Calculated properties

Hf2W2C3 [C2/m], on the lattice of Hf2Ta2C3 by DFT (r2SCAN) => mean nearest-neighbor separation 2.184 Å, average distance from the W site to its 4 nearest neighbors 2.165 Å
SrAu2SnS4 (010) surface [I222], 7.6 Å film by DFT (r2SCAN) => mean nearest-neighbor separation 2.417 Å, z_max − z_min of the slab's atomic positions 7.100 Å, shortest interatomic distance d_min 2.321 Å
GaHfZr2N4 [P2/m], on the lattice of ScHfZr2N4 by DFT (PBEsol) => mean nearest-neighbor separation 2.220 Å, average distance from the Ga site to its 6 nearest neighbors 2.184 Å
Hf4B2GeZn [P-6m2], on the lattice of Hf4C2GeZn by DFT (r2SCAN) => mean nearest-neighbor separation 2.441 Å, average distance from the B site to its 6 nearest neighbors 2.305 Å
Li3TaSe2Te2 [Cmm2], +1.5% uniaxial strain along [010], other dimensions held by DFT (r2SCAN) => mean nearest-neighbor separation 2.533 Å, shortest Li nearest-neighbour distance 2.605 Å, longest Li bond length in the first coordination shell 3.291 Å
Mo3Sn [P4/mmm], on the lattice of Ta3Sn by DFT (PBEsol) => mean nearest-neighbor separation 2.887 Å, average distance from the Mo site to its 12 nearest neighbors 2.969 Å
Ti2RuSi2, thin film exposing the (100) face, about 9 Å thick (on the ordered crystal's own axes), with V for the outermost Ti by DFT (PBEsol) => mean nearest-neighbor separation 2.444 Å, thickness between the outermost atoms 8.120 Å, distance from a substituted site to the nearest host atom in the film 2.476 Å
α-cristobalite SiO2, +4.5% shear strain between [001] and [100] by hybrid DFT (HSE06) => mean nearest-neighbor separation 1.607 Å, shortest Si nearest-neighbour distance 1.601 Å, longest Si bond length in the first coordination shell 1.619 Å